With r²SCAN, we obtain for ScTi4N6 (No. 63) a shear modulus of 157 GPa and a Young's modulus of 389 GPa.
With GGA-PBEsol, we obtain for Sc3Ni7B2 (No. 194) a shear modulus of 87 GPa and a Young's modulus of 224 GPa.
Calculations on DyIr2Si2 (No. 129) with r²SCAN yield a shear modulus of 71 GPa and a Young's modulus of 190 GPa.
Calculations on K4U5O15(TeO3)2 (No. 2) with r²SCAN yield a shear modulus of 26.0 GPa, a Young's modulus of 62.8 GPa, a Poisson ratio of 0.21, a density of 5.87 g/cm³, a hydrostatic bulk modulus of 27.9 GPa and a universal anisotropy index of 2.1.